tetragonal SrRhGa intermetallic (No. 129), (100)-oriented surface, d_slab = 4.4 Å
functional: PBEsol+DMFT
electronic heat capacity coefficient: 5.592 mJ/(mol K²)

monoclinic PdGeSe4 (No. 10), under biaxial strain of +1% in the (100) plane
functional: PBEsol+DMFT
electronic heat capacity coefficient: 2.640 mJ/(mol K²)

hexagonal hafnium vanadium antimonide (Hf6VSb2) (No. 189)
functional: PBEsol+DMFT
electronic heat capacity coefficient: 19.116 mJ/(mol K²)

L12 TiCo3 (Pm-3m)
functional: PBEsol+DMFT
electronic heat capacity coefficient: 24.916 mJ/(mol K²)

tetragonal Ti2MnFeIr2Al2 (No. 115)
functional: PBEsol+DMFT
electronic heat capacity coefficient: 30.384 mJ/(mol K²)

tetragonal strontium rhodium phosphide (SrRh4P3) (No. 123)
functional: PBEsol+DMFT
electronic heat capacity coefficient: 6.328 mJ/(mol K²)

Cu3Au-type VPt3
functional: PBEsol+DMFT
electronic heat capacity coefficient: 42.56 mJ/(mol K²)

orthorhombic Pd5Ag3 intermetallic (No. 65), [010] axis strained uniaxially by -0.8%
functional: PBEsol+DMFT
electronic heat capacity coefficient: 10.768 mJ/(mol K²)

trigonal Sn2MoSe2Te4 (No. 156)
functional: PBEsol+DMFT
electronic heat capacity coefficient: 8.874 mJ/(mol K²)

tetragonal zirconium tungsten cobalt silicide (ZrWCoSi2) (No. 119), (100)-oriented surface, d_slab = 5.6 Å
functional: PBEsol+DMFT
electronic heat capacity coefficient: 15.820 mJ/(mol K²)

orthorhombic TiPtCoCu intermetallic (No. 47)
functional: PBEsol+DMFT
electronic heat capacity coefficient: 2.404 mJ/(mol K²)

trigonal Ir2Ni intermetallic (No. 164)
functional: PBEsol+DMFT
electronic heat capacity coefficient: 10.302 mJ/(mol K²)

hexagonal molybdenum indium oxide (Mo3InO9) (No. 183), [0001] axis strained uniaxially by +1.2%
functional: PBEsol+DMFT
electronic heat capacity coefficient: 34.81 mJ/(mol K²)

Ti5Ru (P63/mmc), (10-10) surface, 4.7 Å film
functional: PBEsol+DMFT
electronic heat capacity coefficient: 35.826 mJ/(mol K²)

tetragonal WFeIr2 intermetallic (No. 123), constrained to the NbFeIr2 lattice
functional: PBEsol+DMFT
electronic heat capacity coefficient: 8.784 mJ/(mol K²)

tetragonal barium lanthanum titanium oxide (BaLaTi2O6) (No. 123), at p = 15 GPa
functional: PBEsol+DMFT
electronic heat capacity coefficient: 9.82 mJ/(mol K²)

hexagonal SrRu2Ga3 intermetallic (No. 191)
functional: PBEsol+DMFT
electronic heat capacity coefficient: 11.856 mJ/(mol K²)

orthorhombic Co2Rh2NiAg intermetallic (No. 38)
functional: PBEsol+DMFT
electronic heat capacity coefficient: 89.88 mJ/(mol K²)

tetragonal cobalt aluminum silicide (Co3Al2Si) (No. 123), (110)-oriented surface, d_slab = 7.9 Å
functional: PBEsol+DMFT
electronic heat capacity coefficient: 10.284 mJ/(mol K²)

rhombohedral NbZrCN (No. 160)
functional: PBEsol+DMFT
electronic heat capacity coefficient: 3.492 mJ/(mol K²)

Ti2Pd5Cu (I4/mmm)
functional: PBEsol+DMFT
electronic heat capacity coefficient: 36.896 mJ/(mol K²)

tetragonal TiAu4 intermetallic (No. 87)
functional: PBEsol+DMFT
electronic heat capacity coefficient: 8.650 mJ/(mol K²)

ruthenium copper oxide (RuCuO4), (010)-cut slab, thickness ≈ 9 Å, indexed as {100} in the underlying tetragonal cell
functional: PBEsol+DMFT
electronic heat capacity coefficient: 12.924 mJ/(mol K²)

monoclinic Zr2VS4Te2 (No. 8)
functional: PBEsol+DMFT
electronic heat capacity coefficient: 35.433 mJ/(mol K²)